Calculated properties

- HfZrPt2Ga4 (Amm2): SCAN (remark: doubtful: it includes the strain energy of another functional's geometry) ΔE_mix vs. Cmcm ZrPtGa2 and Cmcm HfPtGa2 -0.096 meV/atom